tellurium-I; PBE+D3; conventional cell volume (3 atoms) 99.35 Å³
rhombohedral Mg₂NPb in #166; r2SCAN; conventional cell volume (hexagonal axes, 12 atoms) 210.5 Å³
rhombohedral BaNa₄P₂ in #166; r2SCAN; conventional cell volume (hexagonal axes, Z = 3) 532.1 Å³
hexagonal LaO₂Rb in #194; r2SCAN; conventional cell volume (Z = 2) 158.0 Å³
alpha-MnS in Fm-3m; r2SCAN (remark: not the ground state); conventional cell volume (Z = 4) 142.2 Å³
Ca3PdIn3Si2 in P-62m; r2SCAN; conventional cell volume (Z = 1) 203.1 Å³
monoclinic Co₂Fe₃Mn in #6; MEAM (force field); conventional cell volume 69.29 Å³; number of formula units Z 1; volume per atom 11.55 Å³
2H-aluminium nitride; PET-MAD-S 1.6 (machine-learned potential); conventional cell volume 41.62 Å³; number of atoms in the cell 4
tetragonal AlCuNi in #99; r2SCAN; conventional cell volume (Z = 2) 70.02 Å³
orthorhombic CTi₃ in #71; r2SCAN+rVV10; conventional cell volume 116.0 Å³; number of formula units Z 2
Nb3WSe8 in Cm; r2SCAN+D4; conventional cell volume (Z = 2) 530.4 Å³
orthorhombic AgRbTe₃Th in #63; r2SCAN+rVV10; conventional cell volume (Z = 4) 839.0 Å³